Computed values

crystal  space group  method  result
indium(III) antimonide  #59  PET-OMat-S (machine-learned potential)  unit cell volume 113.4 Å³; number of atoms in the cell 4
Zr₂PtH₂  #139  PBEsol  unit cell volume 126.6 Å³; number of atoms in the cell 10; volume per atom 12.66 Å³
Ca₃Ni₃Al  #63  r2SCAN  unit cell volume (28 atoms) 562.0 Å³; volume per atom 20.07 Å³
CaFeSb₂O₆  #146  vdW-DF-C09  unit cell volume (hexagonal axes) 397.8 Å³; number of atoms in the cell 30
KY(SeO3)2  Pnma  r2SCAN  unit cell volume (Z = 4) 670.8 Å³; volume per atom 16.77 Å³
calcium pyrovanadate  #12  HSE06  unit cell volume (Z = 2) 325.2 Å³
PbTiO3  Amm2  PBE  unit cell volume (Z = 2) 130.4 Å³; volume per atom 13.04 Å³
Pb₂SSe  #156  r2SCAN  unit cell volume 136.8 Å³; number of formula units Z 1